{"compound": "orthorhombic Zn2CoO3", "space_group": "Imm2, orthorhombic", "system": "temperature: 300", "method": "DFT-r2SCAN", "share of the heat-carrying phonons' scattering that is by four-phonon collisions at 300 K by the Boltzmann equation in r2SCAN [%]": 17.0, "free path beyond which half of the heat is carried at 300 K by the Boltzmann equation in r2SCAN [nm]": 154.7, "rise in the lattice thermal conductivity in r2SCAN at 300 K with one isotope of each element [%]": 7.1}
{"compound": "orthorhombic CsTlAg2Mn6Te8", "space_group": "Pmc21, orthorhombic", "system": "temperature: 300", "method": "r2SCAN+rVV10", "share of the heat-carrying phonons' scattering that is by four-phonon collisions at 300 K by the Boltzmann equation in r2SCAN [%]": 27.6, "free path beyond which half of the heat is carried at 300 K by the Boltzmann equation in r2SCAN [nm]": 7.7}